Calculated properties

compound; symmetry; system; theory; remark; result
InGa4AlN6; P3; [0001] axis strained uniaxially by -0.5%; hybrid DFT (HSE06); -; "optical reflectivity at a wavelength of 589 nm 15.34 %; optical constant n at 589 nm 2.288; extinction coefficient at 589 nm 0.000; optical constant n at 193 nm 2.759; extinction coefficient at 193 nm 0.783"
AsTe; P-3m1; -; r2SCAN+SOC; The undoped crystal's own electrons and holes change the coefficient by 10 μV/K or more up to 10¹⁹ per cm³ at 300 K, up to 10²⁰ at 600 K and up to 10²⁰ at 900 K, and the second set's often at heavier doping and lower temperature too. Those values, of which some even have their sign reversed, hang on the overlap, and on giving electrons and holes the same relaxation time. r2SCAN can close a real gap; "ratio of electrical conductivity to relaxation time at 300 K without doping 5.2 ×10¹⁸ per Ω m s; ratio of electrical conductivity to relaxation time at 600 K without doping 12 ×10¹⁸ per Ω m s; ratio of electrical conductivity to relaxation time at 900 K without doping 18 ×10¹⁸ per Ω m s"